DFT results

Task: estimate the LAK result for BeZnS2 (space group No. 115) (uniaxial strain ∥ [001]: -1.5%).
Answer: energy relative to the unstrained cell 1.192 meV/atom and uniaxial stress, positive in tension -1.341 GPa

Q: What does HSE06+SOC give for positive charge carriers (holes) in Sr3In5 (space group No. 63)?
A: The Seebeck coefficient at 900 K (doping 1e+18 per cm³) is 19 μV/K, the Seebeck coefficient at 900 K (doping 1e+19 per cm³) is 19 μV/K, the Seebeck coefficient at 900 K (doping 1e+20 per cm³) is 19 μV/K and the Seebeck coefficient at 900 K (doping 1e+21 per cm³) is 14 μV/K.

Q: What does HSE06+SOC give for positive charge carriers (holes) in stillwellite-type strontium borophosphate?
A: The Seebeck coefficient at 300 K (doping 1e+18 per cm³) is 637 μV/K, the Seebeck coefficient at 300 K (doping 1e+19 per cm³) is 440 μV/K, the Seebeck coefficient at 300 K (doping 1e+20 per cm³) is 251 μV/K and the Seebeck coefficient at 300 K (doping 1e+21 per cm³) is 87 μV/K.

Task: estimate the DFT-r2SCAN result for ZrCuGeP (space group P4/nmm).
Answer: reflectance (450 nm) 46 %, reflectance (550 nm) 48 %, reflectance (633 nm) 50 % and reflectance (650 nm) 50 %

Task: estimate the r2SCAN+SOC result for MnMoTeO6 (space group No. 18).
Answer: magnetic anisotropy energy 0.014 meV per magnetic atom

Task: estimate the DFT-PBEsol result for orthorhombic KCNS (+3% strain along [100], no Poisson relaxation).
Answer: lowest optical phonon at the zone centre (negative if imaginary) 57.86 cm⁻¹, mean electronic relative permittivity 2.895 and long-wavelength refractive index (mean over directions) 1.701
In the lab, unstrained KCNS (Pbcm) shows a refractive index of 1.66 (at 589 nm).

Q: What does DFT-r2SCAN give for the (001) face of manganese tetraphosphide (space group No. 9) (terminated by P over P and Mn, from the bulk band edges)?
A: The surface ionization energy is 5.32 eV.

Q: What does DFT-r2SCAN give for Ca2MnN3 (space group C2/c) (at 600 K)?
A: The cubic forces at classical thermal displacements percent of harmonic is 22, the four phonon percent of heat carrying phonons scattering is 27 and the tunnelling percent of conductivity is 51.

Task: estimate the r2SCAN+D3(BJ) result for GaAl4P4N (space group No. 1) (remark: doubtful: it includes the strain energy of another functional's geometry).
Answer: formation energy -0.74 eV/atom

Task: estimate the r2SCAN+rVV10 for the defects, against the other code's G0W0 band edges result for Na4TeO5 (space group P-1).
Answer: p-type doping limit above G0W0's valence-band top 1.64 eV and n-type doping limit below G0W0's conduction-band bottom -0.11 eV

Task: estimate the r2SCAN+rVV10 result for the (101) face of Ca5SnTe6 (space group No. 12) (terminated by Ca3SnTe4 (out of Ca5SnTe6) over Ca5SnTe6, from the bulk band edges).
Answer: surface ionization energy 4.81 eV

Q: What does r2SCAN+rVV10 give for KCdCl2F (space group No. 11)?
A: The energy above hull is 43 meV/atom, the cohesive energy is 3.24 eV/atom and the density is 3.49 g/cm³.

Q: What does r2SCAN with HSE06 band edges give for Si on P's site in Mg3P2 (space group Ia-3) (site 8a at 0 0 0)?
A: The emission width at 300 K (electron capture at charge 0) is 0.35 eV.

Task: estimate the r2SCAN+U result for CoFeAu2O4 (space group No. 166).
Answer: net magnetic moment 0.00 μB/atom

Task: estimate the r2SCAN+SOC result for InSbTe2 (space group No. 160) (remark: The undoped crystal's own electrons and holes change the coefficient by 10 μV/K or more up to 10²⁰ per cm³ at 300 K, up to 10²⁰ at 600 K and up to 10²⁰ at 900 K, and the second set's often at heavier doping and lower temperature too. Those values hang on the overlap, and on giving electrons and holes the same relaxation time. r2SCAN can close a real gap. HSE06 gives these bands no gap).
Answer: undoped Seebeck coefficient (300 K) 14 μV/K and undoped Seebeck coefficient (600 K) 13 μV/K

Q: What does DFT-r2SCAN give for MgAl2Si10O24 (space group P1)?
A: The electron self-trapping energy is 1.00 eV, the depth of the self-trapped electron's level is 2.93 eV and the depth of the level of an electron self-trapped on Mg is 2.93 eV.